First-principles data

Sc₂MnNbO₇ (Cm, monoclinic) was studied in PBEsol (remark: another spin order may be lower), where its magnetic moment equals 4.00 μB per formula unit. Hf7MoO16 (P1) was studied in r2SCAN (remark: the magnetic order is undecided), where its magnetic moment equals 2.00 μB per formula unit. Within r2SCAN+rVV10, CsK2Au3S3 (Cmcm) is found to have a magnetic moment of 0.00 μB per formula unit. Ba₂NiF₆ (P3̄m1, trigonal) was studied in MN15 (remark: other calculations of this phase find no net moment), where its magnetic moment equals 2.00 μB per formula unit. Within PBEsol, SrPd2Al2 (I4/mmm) is found to have a magnetic moment of 0.00 μB per formula unit. Within r2SCAN+rVV10, Ag₂Pb₂S₃ (I2₁3, cubic) is found to have a magnetic moment of 0.00 μB per formula unit. Within LDA, spinel MnV₂O₄ is found to have a magnetic moment of 3.00 μB per formula unit. Within r2SCAN, CsPd₂Sn (Pmmn, orthorhombic) is found to have a magnetic moment of 0.00 μB per formula unit. Within r2SCAN+rVV10, CaNiHf2O7 (Cmcm) is found to have a magnetic moment of 0.00 μB per formula unit. Within r2SCAN, CsLiMg₃(BF₄)₈ (P1̄, triclinic) is found to have a magnetic moment of 0.00 μB per formula unit. RbCuCoF₇ (Pc, monoclinic) was studied in r2SCAN+U, where its magnetic moment equals 0.00 μB per formula unit. NiTi₂O₅ (C2/c, monoclinic) was studied in r2SCAN, where its magnetic moment equals 0.00 μB per formula unit.